First-principles data

r2SCAN gives NbRuAs (space group Pnma, orthorhombic) a Nb 4d orbital occupancy per atom of 4.3, an occupied Nb 4d band center relative to the Fermi level of -2.87 eV, a Ru 4d orbital occupancy per atom of 7.3, an occupied Ru 4d band center relative to the Fermi level of -2.88 eV, an As 4s orbital occupancy per atom of 1.4 and an occupied As 4s band center relative to the Fermi level of -12.92 eV.
r2SCAN predicts that La2RuCu (space group Amm2) has a Cu 3d orbital occupancy per atom of 9.7 and an occupied Cu 3d band center relative to the Fermi level of -3.38 eV.
r²SCAN+rVV10 gives half-Heusler LiMgBi (space group F-43m) a Bi 6s orbital occupancy per atom of 1.8, an occupied Bi 6s band centre relative to the VBM of -10.51 eV, a Bi 6p orbital occupancy per atom of 4.9 and an occupied Bi 6p band centre relative to the VBM of -1.95 eV.
r²SCAN+rVV10 predicts that KAgHgSe2 (space group C2/m, monoclinic) has a Se 4p orbital occupancy per atom of 5.0 and an occupied Se 4p band centre relative to the VBM of -2.46 eV.
r²SCAN+rVV10 gives LiC5H3O2N4·2H2O (space group P1, triclinic) a H 1s orbital occupancy per atom of 0.4 and an occupied H 1s band centre relative to the VBM of -7.74 eV.
r²SCAN+rVV10 predicts that Cs2Sn2Sb2Te (space group C2/m) has a Cs 5p orbital occupancy per atom of 6.0, an occupied Cs 5p band center relative to the Fermi level of -9.58 eV, a Sn 5s orbital occupancy per atom of 1.6, an occupied Sn 5s band center relative to the Fermi level of -7.16 eV, a Sn 5p orbital occupancy per atom of 2.3 and a Sb 5s orbital occupancy per atom of 1.7.
r2SCAN gives CaZrIr4 (space group F-43m, cubic) a Zr 4d orbital occupancy per atom of 3.0, an occupied Zr 4d band center relative to the Fermi level of -2.61 eV, an Ir 5d orbital occupancy per atom of 8.0 and an occupied Ir 5d band center relative to the Fermi level of -3.11 eV.
r2SCAN gives Th2N2Te (space group I4/mmm, tetragonal) a Th 6d orbital occupancy per atom of 1.9, an occupied Th 6d band centre relative to the VBM of -3.08 eV, a Th 5f orbital occupancy per atom of 0.7, an occupied Th 5f band centre relative to the VBM of -1.72 eV, a N 2p orbital occupancy per atom of 3.8 and an occupied N 2p band centre relative to the VBM of -2.23 eV.